Computed values

formula; space group; functional; remark; ω_max(Γ) [cm-1]
Na3AgI3Br; Pm-3m, #221; SevenNet-0 (machine-learned potential); without LO-TO splitting; 135